- strontium nitride fluoride(100) in Fd-3m, outermost layer Sr, subsurface NF: r2SCAN calculated gap at face 1.32 eV
- KNb<sub>2</sub>Fe<sub>4</sub>P<sub>4</sub> in I4/mmm: r2SCAN energy of formation -0.59 eV/atom
- osmium digermanide in C2/m: r2SCAN + spin-orbit coupling (remark: The undoped crystal's own electrons and holes change the coefficient by 10 μV/K or more up to 10²⁰ per cm³ at 300 K, up to 10²⁰ at 600 K and up to 10²¹ at 900 K, and the second set's often at heavier doping and lower temperature too. Those values hang on the overlap, and on giving electrons and holes the same relaxation time. HSE06 gives these bands a gap of 0.22 eV) undoped Seebeck coefficient (300 K) 39 μV/K, undoped Seebeck coefficient (600 K) 46 μV/K, undoped Seebeck coefficient (900 K) 40 μV/K
- YCo<sub>3</sub>Ga<sub>2</sub> in P6/mmm: r2SCAN bulk modulus 131 GPa
- K<sub>2</sub>BaP<sub>2</sub>O<sub>7</sub> in R32: HSE06 calculated least direct gap 6.32 eV, calculated band gap with spin-orbit coupling 6.24 eV
- diiron silicide in Pnma: r2SCAN electrons per atom (filled shells, Fe 3d) 6.9, band centre from the Fermi level (filled shells, Fe 3d) -2.92 eV, electrons per atom (filled shells, Si 3p) 3.2, band centre from the Fermi level (filled shells, Si 3p) -4.92 eV
- C<sub>6</sub>H<sub>12</sub>MnN<sub>8</sub>O<sub>2</sub> in C2/c: r2SCAN+rVV10 mean spins with what they induce (Mn) 5 μB
- zinc metaborate in Cccm: HSE06 lowest optical phonon at the zone centre (negative if imaginary) -96.95 cm⁻¹
- Cs<sub>2</sub>KAg<sub>3</sub>As<sub>2</sub> in R-3m: r2SCAN+rVV10 calculated band gap 1.63 eV
- Na2Sc2Sb2O in I4/mmm: r2SCAN electrons per atom (filled shells, O 2p) 5.0, band centre from the Fermi level (filled shells, O 2p) -4.98 eV
- HgAl2Te4 in I-4: LDA hole mass (harmonic mean over directions) 0.230 m_e
- cubic scandium oxide, complex of a N-for-O substitution and H at an interstitial site: HSE06 (remark: N_O–H_i(+5) may not be converged; shallow levels aren't counted) highest stable charge 5 e